tetragonal ZnAgPtPd (I4/mmm) | DFT-PBEsol | DOS near E_F (about ±0.2 eV) 0.348 states/eV per atom | arithmetic mean of the Voigt and Reuss shear moduli 48.07 GPa | E_VRH 132.2 GPa | elastic stiffness constant C11 237.1 GPa | elastic stiffness constant C12 119.6 GPa | elastic stiffness constant C13 170.2 GPa
wurtzite CdS (P6_3mc), F replacing S (F_S), in the growth regime where the defect forms most readily | r2SCAN+rVV10 with HSE06 band edges | formation energy (E_F = E_g/2) 0.52 eV
VO(S2O7)(SO4) (P-1) | r2SCAN+rVV10 | shortest S–O bond length 1.42 Å | shortest V–O bond length 1.54 Å
Pnma NiSi(001) on top of P-62m TaN(10-11) | r2SCAN+rVV10 | work of separation 2.73 J/m² | shortest interatomic distance across the interface 1.89 Å | work function of the film minus that of the substrate 0.37 eV
tetragonal ZrS (P4/nmm), biaxially strained by -1% in the (001) plane | HSE03 | DOS near E_F (about ±0.2 eV) 0.591 states/eV per atom | ⟨v_F⟩ 4.618 10⁵ m/s | strain energy per atom 2.355 meV atom⁻¹ | mean in-plane normal stress in the tension-positive convention -2.520 GPa
amorphous Y41Zr38Hf21 oxide | r2SCAN+rVV10 (remark: a learned potential made the glass; this method failed its lab check; its conductivities tend to be low) | κ_AF(300 K) 0.915 W/(m K) | thermal diffusivity a (T = 300 K) 0.374 mm²/s
tetragonal MgLaSiH (P4/nmm) | DFT-r2SCAN | principal component of the electric field gradient at the lanthanum site 7.62 ×10²¹ V/m² | electric field gradient asymmetry η at the lanthanum nucleus 0.00 | magnitude of the La quadrupole coupling constant 37.9 MHz | max. NQR freq. (La) 8.13 MHz | principal component of the electric field gradient at the magnesium site -0.35 ×10²¹ V/m² | electric field gradient asymmetry η at the magnesium nucleus 0.00
Ca2Pd4Ga3Si (P-4m2) | DFT-r2SCAN | B_0 91 GPa
CaIrO3 (R-3), (0001) surface, 19.4 Å film | TASK | DOS near E_F (about ±0.2 eV) 0.274 states/eV per atom | spin polarization around the Fermi energy -86.45 % | maximum local spin moment 0.679 Bohr magnetons
tetragonal Mg3BN3 (P4/mmm) | DFT-r2SCAN (remark: By 300 K the gap moves by over half of itself, which is too much for a theory of second order) | temperature derivative of the valence band maximum energy at 300 K without thermal expansion 0.30 meV/K | VBM ZPR (fixed lattice) 215 meV | phonon-induced shift of the valence band top at T = 300 K in a fixed cell 261 meV
Sc3CuGa3Ge2 (P-62m) | DFT-r2SCAN | absorption cross section per unit volume of a small sphere in water from 400 to 700 nm 12 μm²/μm³ | absorption cross section per unit volume of a small sphere in water from 700 to 1350 nm 3.9 μm²/μm³
Ge2Sb4SeTe7 (Pm) | DFT (LDA) (remark: doubtful: the gap is so narrow that the bands may be inverted) | electron effective mass m* 0.10 m_e
monoclinic Sn2Zn2AsP3 (C2) | HSE06 with spin-orbit coupling where it matters, averaged at 300 K, over all directions | HSE06 mean hole effective mass m_h* 0.41 m_e
tetragonal Al4Rh5Sc (P4/mmm) | DFT-r2SCAN | L* 73 | color coordinate a* 4 | yellowness (b*) 1 | C* 4
CuAu-ordered GaInP2 | DFT-r2SCAN | net magnetization 0.00 μB per atom
tetragonal Al2Mg2Sr (I4/mmm) | DFT-r2SCAN | n(Al 3p) per atom summed over filled states 3.2 | E_F-referenced center of mass of the occupied Al 3p partial DOS -1.58 eV